Computed values

Q: What does PBEsol+DMFT give for HgNi (Pm-3m)?
A: The electronic specific heat coefficient Cel/T is 4.078 mJ/(mol K²).

Task: estimate the PBEsol+DMFT result for Fe12PdPt3 (Im-3m).
Answer: electronic specific heat coefficient Cel/T 343.8 mJ/(mol K²)

Q: What does PBEsol+DMFT give for Hf4VS6Se4 (P3m1) (fixed Hf4ZrS6Se4 cell)?
A: The electronic specific heat coefficient Cel/T is 88.75 mJ/(mol K²).

Task: estimate the PBEsol+DMFT result for Zr2Ta3NbN2 (P4mm).
Answer: electronic specific heat coefficient Cel/T 10.752 mJ/(mol K²)

Task: estimate the PBEsol+DMFT result for Mo3Pt12Al (P4/mmm).
Answer: electronic specific heat coefficient Cel/T 82.22 mJ/(mol K²)

Q: What does PBEsol+DMFT give for Ta2Ti2GeSi (P4mm)?
A: The electronic specific heat coefficient Cel/T is 9.126 mJ/(mol K²).

Q: What does PBEsol+DMFT give for CrAg3Te4 (P-43m)?
A: The electronic specific heat coefficient Cel/T is 62.064 mJ/(mol K²).

Q: What does PBEsol+DMFT give for TaZr3Ti2N6 (P-3m1)?
A: The electronic specific heat coefficient Cel/T is 10.15 mJ/(mol K²).

Q: What does PBEsol+DMFT give for NiAgPb4 (P4/mmm)?
A: The electronic specific heat coefficient Cel/T is 9.300 mJ/(mol K²).

Q: What does PBEsol+DMFT give for TiAuZnAl (P2/m)?
A: The electronic specific heat coefficient Cel/T is 6.108 mJ/(mol K²).

Task: estimate the PBEsol+DMFT result for corundum-type vanadium sesquioxide (V2O3).
Answer: electronic specific heat coefficient Cel/T 78.35 mJ/(mol K²)

Task: estimate the PBEsol+DMFT result for Co4Ag3Al (Cm).
Answer: electronic specific heat coefficient Cel/T 80.40 mJ/(mol K²)

Task: estimate the PBEsol+DMFT result for CrIr3 (Pm-3m) (+0.75% strain applied along the [111] axis).
Answer: electronic specific heat coefficient Cel/T 18.084 mJ/(mol K²)

Task: estimate the PBEsol+DMFT result for Fe4CoSn4 (I4/m).
Answer: electronic specific heat coefficient Cel/T 185.76 mJ/(mol K²)

Q: What does PBEsol+DMFT give for Nb3AlC2 (P6_3/mmc)?
A: The electronic specific heat coefficient Cel/T is 4.248 mJ/(mol K²).

Q: What does PBEsol+DMFT give for a Sc2NbZn(110) slab (P4/mmm) (6.5 Å slab)?
A: The electronic specific heat coefficient Cel/T is 10.412 mJ/(mol K²).

Task: estimate the PBEsol+DMFT result for a CrRu3(0001) slab (P6_3/mmc) (4.2 Å slab).
Answer: electronic specific heat coefficient Cel/T 18.428 mJ/(mol K²)

Task: estimate the PBEsol+DMFT result for Sc2TaMn (Imm2).
Answer: electronic specific heat coefficient Cel/T 8.896 mJ/(mol K²)

Task: estimate the PBEsol+DMFT result for a ruthenium dinitride(100) slab (RuN2) (Pnnm) (4.1 Å slab).
Answer: electronic specific heat coefficient Cel/T 5.322 mJ/(mol K²)

Q: What does PBEsol+DMFT give for Y2ScNi9 (R-3m) (under an applied pressure of 6 GPa)?
A: The electronic specific heat coefficient Cel/T is 40.81 mJ/(mol K²).

Task: estimate the PBEsol+DMFT result for TiAgAl5 (P4/mmm).
Answer: electronic specific heat coefficient Cel/T 7.063 mJ/(mol K²)

Task: estimate the PBEsol+DMFT result for a Ta5Mo(010) slab (Cmmm) (6.9 Å slab).
Answer: electronic specific heat coefficient Cel/T 18.732 mJ/(mol K²)

Task: estimate the PBEsol+DMFT result for 2H-niobium disulfide (NbS2) (P6_3/mmc) (-2% strain applied along the [11-20] axis).
Answer: electronic specific heat coefficient Cel/T 7.443 mJ/(mol K²)
Measurements on unstrained NbS2 (2H, P63/mmc) find a Sommerfeld coefficient of 18 mJ/(mol K²) (approximate value).

Q: What does PBEsol+DMFT give for NiAs-type vanadium phosphide (VP) (P6_3/mmc) (initialized in the NiAs-type phase)?
A: The electronic specific heat coefficient Cel/T is 4.194 mJ/(mol K²).